DFT results

crystal, space group, case, theory, remark, result
Y5S7, C2/m, "(101) surface, ending in S over S, S and Y", r²SCAN, -, electron work function 3.83 eV
LaCrTeO6, No. 163, -, r2SCAN+U, -, average linear thermal expansivity at room temperature 3.6 10⁻⁶/K; mean α_L (300–1000 K) 4.8 10⁻⁶/K; direction-averaged linear thermal expansivity at room temperature from a full quasi-harmonic calculation 3.6 10⁻⁶/K; average Gruneisen parameter at room temperature 0.66; rate of pressure rise with temperature at constant volume at room temperature 1.5 MPa/K; zero-point volume expansion 0.54 % of volume
CuCd2InS4, I-42m, -, HSE06+SOC, -, undoped conductivity σ divided by scattering time τ at 900 K 0.00089 ×10¹⁸ per Ω m s
Cs2LaGdS4, No. 164, -, r2SCAN+rVV10, -, atomic volume 30.7 A^3/atom
"glassy silicon-nitrogen-hydrogen (72 at.% Si, 6 at.% N and 22 at.% H, density 1.981 g/cm³)", -, -, r2SCAN+rVV10, a learned potential made the glass, harmonic specific heat at 500 K 0.969 J/(g K); harmonic specific heat at 600 K 1.01 J/(g K)
Nb2V3W, No. 166, -, r²SCAN, -, zz component of the Nb electric-field-gradient tensor in its principal axis system 0.35 ×10²¹ V/m²; η_Q(Nb) 0.00; magnitude of the Nb quadrupole coupling constant 2.73 MHz; highest-frequency Nb NQR line 0.455 MHz; zz component of the V electric-field-gradient tensor in its principal axis system 1.05 ×10²¹ V/m²; η_Q(V) 0.66
"glassy silicon zirconium oxynitride (Zr/(Si+Zr) = 0.16, N/(N+O) = 0.57)", -, -, r2SCAN+rVV10, a learned potential made the glass, harmonic specific heat at 500 K 0.823 J/(g K); harmonic specific heat at 600 K 0.877 J/(g K)
glassy Al0.57B0.43O1.5, -, -, r2SCAN+rVV10, a learned potential made the glass, high-frequency dielectric constant 2.55; static dielectric constant (electronic + ionic) 6.16
RbAlBr6, No. 1, -, r2SCAN+SOC, -, SOC-induced valence-band spin splitting 54 meV; conduction band spin-splitting energy 4 meV
NbB(111) covered by In(101), -, -, r2SCAN+rVV10, -, work of separation 2.30 J/m²; W_ad (capped at 2γ_metal) 1.03 J/m²; contact angle 0 deg; metal–substrate distance 2.12 angstrom
Ti2AlN, No. 160, -, r²SCAN, -, "plasma frequency 3.89 eV; rms band velocity at the Fermi level 4.19 ×10⁵ m/s; resistivity–mean free path product (ρλ) 14.2 ×10⁻¹⁶ Ω m²; ω_p,min 2.92 eV; ħω_p (max) 4.29 eV; ρ_0λ along the best axis 12.6 ×10⁻¹⁶ Ω m²"
Sr3Al2WO9, No. 164, -, r²SCAN, -, rms displacement of Sr along c at 298 K 0.072 angstrom; rms displacement of Sr perpendicular to c at 298 K 0.073 angstrom; rms displacement of Al along c at 298 K 0.060 angstrom; rms displacement of Al perpendicular to c at 298 K 0.059 angstrom; rms displacement of W along c at 298 K 0.048 angstrom; rms displacement of W perpendicular to c at 298 K 0.049 angstrom
KHoZnSe3, Cmcm, -, r2SCAN+rVV10, -, conduction-band effective mass along a 0.27 m0; conduction-band effective mass along b 1.1 m0; electron effective mass along [001] 1.2 m0
Sc4Zr3O12 (scandium zirconate), No. 2, -, r²SCAN, -, bulk elastic modulus 193 GPa
MgPt2Si2, C2/m, -, r²SCAN, -, G-modulus 59.8 GPa; elastic modulus (E) 158 GPa; Poisson's ratio 0.32; theoretical density 9.49 g/cc; bulk modulus under hydrostatic loading 144 GPa; A_U 1.0
KIO2F2 (potassium difluoroiodate), No. 29, -, r²SCAN, signs depend on the cell's orientation, d33 (SHG) -5.83 pm/V; d32 (SHG) -0.89 pm/V; d31 (SHG) -0.10 pm/V